Calculated properties

## Al$_{2}$SeSCl$_{2}$ (space group P$\bar{1}$, no. 2)
rMS-RPBEl results
remark: doubtful: it includes the strain energy of another functional's geometry
formation energy: -1.20 eV per atom